yellow-phase caesium lead iodide
functional: PET-MAD-S 1.6 (machine-learned potential)
unit-cell volume (Z = 4): 922.2 Å³

Sr3Ge2N2 (#11)
functional: PBE
unit-cell volume (14 atoms): 317.7 Å³
volume per atom: 22.69 Å³

AsPSe3 (P3)
functional: r2SCAN+rVV10
unit-cell volume (Z = 4): 478.2 Å³

GaMo3O6 (#146)
functional: r2SCAN
unit-cell volume (hexagonal axes): 727.8 Å³
number of formula units Z: 6
volume per atom: 12.13 Å³

Ti2InN MAX phase
functional: r2SCAN+rVV10
unit-cell volume (Z = 2): 113.4 Å³

CsSc3Te5 (#12)
functional: r2SCAN+rVV10
unit-cell volume: 1182 Å³
number of atoms in the cell: 36
volume per atom: 32.82 Å³

Nb2MoCN2 (P-6m2)
functional: PBE
unit-cell volume (Z = 1): 65.13 Å³

MnCoPd3Cu3 (P-4m2)
functional: PBE
unit-cell volume: 108.7 Å³
number of formula units Z: 1

ScSbSTe2 (R3m)
functional: optB88-vdW
unit-cell volume (hexagonal axes, Z = 3): 428.5 Å³
volume per atom: 28.57 Å³

Hf2Ti2Cu3 (#156)
functional: HSE06
unit-cell volume (7 atoms): 113.2 Å³

FeCo3 (#47)
functional: WC
unit-cell volume (Z = 1): 42.76 Å³

NbSiC2 (#186)
functional: PET-MAD-S 1.6 (machine-learned potential)
unit-cell volume: 98.40 Å³
number of atoms in the cell: 8
volume per atom: 12.30 Å³